Simulation summary

crystal, symmetry, case, functional, remark, result
CuK5Sb2, R-3m, -, HSE06 + spin-orbit coupling, -, ratio of a-axis electrical conductivity to relaxation time at 900 K without doping 0.0015 ×10¹⁸ per Ω m s; intrinsic electrical conductivity in the c direction divided by the relaxation time at 900 K 0.0015 ×10¹⁸ per Ω m s
Ga2CuAgTe2Se2, C2, -, r²SCAN+rVV10, without LO-TO splitting, highest optical phonon frequency at Γ 231 1/cm
CoFe2Ge, F-43m, -, PBEsol, -, frequency of the lowest Γ-point optical mode (negative values denote imaginary frequencies) 216.9 1/cm
6H-RuBaO3, -, -, r2SCAN, -, shear modulus 61.6 GPa; elastic modulus 162 GPa; Poisson coefficient 0.32; density ρ 7.07 g/cm³; bulk modulus under hydrostatic loading 147 GPa; universal elastic anisotropy (A_U) 0.25
InCdBr2F, P2_1/m, -, r²SCAN+rVV10, -, effective electron mass at 10° to the [101] direction 0.31 m₀; m_e*[010] 0.35 m₀; effective electron mass at 4° to the [10−1] direction 2.3 m₀
AlSiP, P3m1, -3% biaxial strain in the (0001) plane, PBEsol, without LO-TO splitting, highest optical phonon frequency at Γ 520 1/cm
Ga2InSb2As, Imm2, -, PBEsol, -, bulk modulus B 53 GPa
GeI2, R-3m, -, r²SCAN+rVV10, -, electron occupation of the 4s subshell per germanium atom 2.0; band center ε_4s − E_VBM of occupied Ge states -6.56 eV; electron occupation of the 4p subshell per germanium atom 1.9; electron occupation of the 5p subshell per iodine atom 5.1; band center ε_5p − E_VBM of occupied I states -2.12 eV
SrBa2SbN, P4/mmm, -, r²SCAN+rVV10, -, electric field gradient V_zz at N 1.57 ×10²¹ V/m²; quadrupole asymmetry parameter for nitrogen 0.00; magnitude of e²qQ/h at the N site 0.774 MHz; frequency of the uppermost N NQR line 0.581 MHz
SiC2, P4_2/mmc, -, r2SCAN, -, ω_ln 65.3 meV; λ⟨ω²⟩ (r2SCAN) 1434 meV²
Sn2Sc2Eu2O, I4/mmm, recoil-free γ-ray resonance absorption by europium-151, r2SCAN, -, europium isomer shift referenced to EuF3 -9.3 mm/s; nuclear quadrupole coupling constant of europium 4.49 mm/s; electric field gradient V_zz at Eu 3.57 ×10²¹ V/m²; quadrupole asymmetry parameter for europium 0.00
Au2PdMg3Y3, P-62m, -, r2SCAN, -, real part of the dielectric function at 633 nm -7.8; Im(ε) at 633 nm 19
AlGa3As3Sb, R3m, +1.2% shear strain between [0001] and [1-100], PET-OMat-S+D3(BJ) (machine-learned potential), -, frequency of the lowest Γ-point optical mode (negative values denote imaginary frequencies) 39.96 1/cm
SrCaO2, P4/mmm, -, HSE06, -, theoretical lowest direct bandgap 4.94 eV
Sc6GaTe5, C2/m, -, r²SCAN+rVV10, -, density of states at the Fermi level with spin-orbit coupling 0.55 per eV per atom
Ta2P, P-62m, -, PBEsol, -, frequency of the lowest Γ-point optical mode (negative values denote imaginary frequencies) 38.23 1/cm
SrMgCuGe2, I-4m2, -, r2SCAN, -, maximum ρλ over the transport axes 25.2 ×10⁻¹⁶ Ω m²
C10H15ClN4OSZn, P-1, -, HSE06, -, theoretical lowest direct bandgap 2.80 eV; theoretical E_g (with SOC) 2.73 eV
Ca10(PO4)6Se, P-3, holes, r²SCAN + spin-orbit coupling, "The holes are so heavy that they may hop rather than move in bands, which the calculation assumes", "Seebeck coefficient (1e+18 cm⁻³ doping, 900 K) 736 μV/K; Seebeck coefficient (1e+19 cm⁻³ doping, 900 K) 537 μV/K; Seebeck coefficient (1e+20 cm⁻³ doping, 900 K) 338 μV/K; Seebeck coefficient (1e+21 cm⁻³ doping, 900 K) 132 μV/K"
GaNi6Zr, P4/mmm, -, r2SCAN, -, slope of ln(magnetic moment) vs. ln(volume) 1.81; bulk modulus under hydrostatic loading 195 GPa
AlTlPo2, I4/mcm, "(101) facet, 10.7 Å film", PBEsol, -, avg. NN distance r_NN 2.848 Å; height difference between the highest and lowest nuclei in the film 9.148 Å; closest atom–atom distance 2.579 Å
AlGaMg, I4mm, -, HSE12s, -, theoretical band gap E_g 0.00 eV
SnCaTeO6, P312, -, HSE06, -, theoretical band gap E_g 4.58 eV
PdTeCl2, P-1, -, r²SCAN+rVV10, -, mean atomic volume 24.2 Å³/atom